Calculated properties

r²SCAN, from the Fermi surface gives ZnTi4N3 (P63/mmc) a ⟨ωp⟩ of 3.14 eV.
r²SCAN, from the Fermi surface predicts that the hafnium titanium aluminum carbide Hf4TiAl3C7 (#156) has a ⟨ωp⟩ of 2.90 eV.
r²SCAN+rVV10, from the Fermi surface gives WHfSrKO6 (#216) a ⟨ωp⟩ of 3.57 eV.
r²SCAN+rVV10, from the Fermi surface predicts that the Au-Sn compound Au3Sn (#59) has a ⟨ωp⟩ of 6.37 eV.
r²SCAN, from the Fermi surface gives CaYZn4 (Immm) a ⟨ωp⟩ of 4.67 eV.
r²SCAN, from the Fermi surface predicts that the strontium niobium oxide Sr3Nb5O15 (#12) has a ⟨ωp⟩ of 2.57 eV.
r²SCAN, from the Fermi surface gives the nickel silicide Ni8Si (#139) a ⟨ωp⟩ of 5.43 eV.